{"formula": "Gd4Hf3O12", "sg": "P-1", "case": "T/K = 300", "xc": "DFT-r2SCAN", "phonon thermal conductivity in the a direction inside one 100 nm grain [W m⁻¹ K⁻¹]": 4.1, "κ_L along b in a single 100 nm grain [W m⁻¹ K⁻¹]": 4.5, "lattice thermal conductivity κ_L of an individual 100 nm crystallite along the c axis [W m⁻¹ K⁻¹]": 3.5}
{"formula": "AgCrSnS4", "sg": "Imma", "case": "T/K = 300", "xc": "DFT-r2SCAN", "phonon thermal conductivity in the a direction inside one 100 nm grain [W m⁻¹ K⁻¹]": 2.4, "κ_L along b in a single 100 nm grain [W m⁻¹ K⁻¹]": 2.5, "lattice thermal conductivity κ_L of an individual 100 nm crystallite along the c axis [W m⁻¹ K⁻¹]": 1.8}
{"formula": "Ba2P2Se6", "sg": "P21/c", "case": "T/K = 600", "xc": "r2SCAN+rVV10", "phonon thermal conductivity in the a direction inside one 100 nm grain [W m⁻¹ K⁻¹]": 0.46, "κ_L along b in a single 100 nm grain [W m⁻¹ K⁻¹]": 0.41, "lattice thermal conductivity κ_L of an individual 100 nm crystallite along the c axis [W m⁻¹ K⁻¹]": 0.62}
{"formula": "MgZn2N2", "sg": "P-3m1", "case": "T/K = 300", "xc": "DFT-r2SCAN", "phonon thermal conductivity in the a direction inside one 100 nm grain [W m⁻¹ K⁻¹]": 3.0, "κ_L along b in a single 100 nm grain [W m⁻¹ K⁻¹]": 3.0, "lattice thermal conductivity κ_L of an individual 100 nm crystallite along the c axis [W m⁻¹ K⁻¹]": 3.2}
{"formula": "HfTi2Ni4Sb4", "sg": "I-42m", "case": "T/K = 600", "xc": "DFT-r2SCAN", "phonon thermal conductivity in the a direction inside one 100 nm grain [W m⁻¹ K⁻¹]": 2.9, "κ_L along b in a single 100 nm grain [W m⁻¹ K⁻¹]": 2.9, "lattice thermal conductivity κ_L of an individual 100 nm crystallite along the c axis [W m⁻¹ K⁻¹]": 2.8}
{"formula": "CsCr5S8", "sg": "C2/m", "case": "T/K = 300", "xc": "DFT-r2SCAN", "phonon thermal conductivity in the a direction inside one 100 nm grain [W m⁻¹ K⁻¹]": 2.6, "κ_L along b in a single 100 nm grain [W m⁻¹ K⁻¹]": 10, "lattice thermal conductivity κ_L of an individual 100 nm crystallite along the c axis [W m⁻¹ K⁻¹]": 2.0}
{"formula": "Sm2ZrS5", "sg": "Pnma", "case": "at 600 K", "xc": "DFT-r2SCAN", "phonon thermal conductivity in the a direction inside one 100 nm grain [W m⁻¹ K⁻¹]": 0.99, "κ_L along b in a single 100 nm grain [W m⁻¹ K⁻¹]": 1.6, "lattice thermal conductivity κ_L of an individual 100 nm crystallite along the c axis [W m⁻¹ K⁻¹]": 1.3}
{"formula": "Al2SiO4F2", "sg": "Pnma", "case": "T/K = 600", "xc": "DFT-r2SCAN", "phonon thermal conductivity in the a direction inside one 100 nm grain [W m⁻¹ K⁻¹]": 8.1, "κ_L along b in a single 100 nm grain [W m⁻¹ K⁻¹]": 7.7, "lattice thermal conductivity κ_L of an individual 100 nm crystallite along the c axis [W m⁻¹ K⁻¹]": 8.1}